DFT results

HSE06 gives ThAgAsO (P4/nmm, tetragonal) a calculated direct band gap of 0.69 eV and a calculated band gap with SOC of 0.22 eV.
PBEsol predicts that half-Heusler LuNiSb (F-43m, cubic) (remark: without LO-TO splitting) has a highest-frequency Γ mode without LO–TO splitting of 196 1/cm.